Computed values

r2SCAN+rVV10 predicts that IrLi2NaCl8 (space group P-1, No. 2) has a net spin moment of 0.00 μ_B/atom. r2SCAN meta-GGA gives V2ScO4 (space group P3121, No. 152) a net spin moment of 0.00 μ_B/atom.